Calculated properties

r2SCAN meta-GGA gives HfZr5C5 [C2/m] an elastic shear modulus of 145 GPa and an elastic modulus of 352 GPa. r2SCAN meta-GGA predicts that InPt2U2 [P4/mbm] has an elastic shear modulus of 38 GPa. r2SCAN meta-GGA gives Ir5Fe [Cm] an elastic shear modulus of 147 GPa, an elastic modulus of 384 GPa, a Poisson's ratio of 0.31, a volumetric mass density of 20.2 g/cm³, a bulk modulus −V(∂P/∂V) of 329 GPa and an A_U of 0.33. r2SCAN+rVV10 predicts that Cs4US8C8N8 [P4/n] has an elastic shear modulus of 4.4 GPa, an elastic modulus of 11.6 GPa, a Poisson's ratio of 0.31, a volumetric mass density of 2.68 g/cm³, a bulk modulus −V(∂P/∂V) of 10.3 GPa and an A_U of 0.42. r2SCAN meta-GGA predicts that Rh3PdB2 [Pm] has an elastic shear modulus of 52.6 GPa, an elastic modulus of 147 GPa, a Poisson's ratio of 0.40, a volumetric mass density of 9.99 g/cm³, a bulk modulus −V(∂P/∂V) of 232 GPa and an A_U of 2.0. r2SCAN meta-GGA predicts that WCrO4 [Cmmm] has an elastic shear modulus of 118 GPa and an elastic modulus of 304 GPa. r2SCAN meta-GGA gives CaYSc2S4 [P2/m] an elastic shear modulus of 57.2 GPa, an elastic modulus of 142 GPa, a Poisson's ratio of 0.24, a volumetric mass density of 3.67 g/cm³, a bulk modulus −V(∂P/∂V) of 91.9 GPa and an A_U of 0.95. r2SCAN meta-GGA predicts that Sr3Pt2Si4 [C2/m] has an elastic shear modulus of 44.3 GPa, an elastic modulus of 112 GPa, a Poisson's ratio of 0.26, a volumetric mass density of 6.07 g/cm³, a bulk modulus −V(∂P/∂V) of 74.7 GPa and an A_U of 0.52. r2SCAN meta-GGA gives ScZr12Zn3 [P4/mmm] an elastic shear modulus of 44.3 GPa, an elastic modulus of 115 GPa, a Poisson's ratio of 0.29, a volumetric mass density of 6.53 g/cm³, a bulk modulus −V(∂P/∂V) of 92.2 GPa and an A_U of 0.40. r2SCAN+rVV10 gives NiCoNd2Si2 [P-4m2] an elastic shear modulus of 47 GPa and an elastic modulus of 118 GPa. r2SCAN meta-GGA gives Al4Ag8Ba [I4/mmm] an elastic shear modulus of 23 GPa and an elastic modulus of 64 GPa. r2SCAN meta-GGA predicts that GaNiTi4N2 [P-6m2] has an elastic shear modulus of 90.9 GPa, an elastic modulus of 234 GPa, a Poisson's ratio of 0.29, a volumetric mass density of 5.85 g/cm³, a bulk modulus −V(∂P/∂V) of 182 GPa and an A_U of 0.11. r2SCAN meta-GGA predicts that BaSrMgIrO6 [F-43m] has an elastic shear modulus of 83 GPa and an elastic modulus of 208 GPa. r2SCAN meta-GGA gives AgPt9Mn2 [P4/mmm] an elastic shear modulus of 76.3 GPa, an elastic modulus of 205 GPa, a Poisson's ratio of 0.35, a volumetric mass density of 18 g/cm³, a bulk modulus −V(∂P/∂V) of 223 GPa and an A_U of 0.46. r2SCAN meta-GGA gives RhCu6F12 [R-3] an elastic shear modulus of 22.1 GPa, an elastic modulus of 60.8 GPa, a Poisson's ratio of 0.37, a volumetric mass density of 5.30 g/cm³, a bulk modulus −V(∂P/∂V) of 72.4 GPa and an A_U of 0.65. r2SCAN+U gives rutile manganese difluoride [P4_2/mnm] an elastic shear modulus of 29.5 GPa, an elastic modulus of 80.2 GPa, a Poisson's ratio of 0.36, a volumetric mass density of 3.89 g/cm³, a bulk modulus −V(∂P/∂V) of 92.6 GPa and an A_U of 2.6. Experiment gives it a shear modulus of 31.65 GPa (rutile, 300 K, Hill average of single-crystal constants, pulse ultrasonic), a Poisson's ratio of 0.346 (rutile, 298 K, Hill average from single-crystal elastic constants, ultrasonic pulse), a density of 3.98 g/cm³ (single crystal) and a bulk modulus of 89.1 GPa (rutile, 293 K, isothermal, Hill average of single-crystal constants, pulse ultrasonic).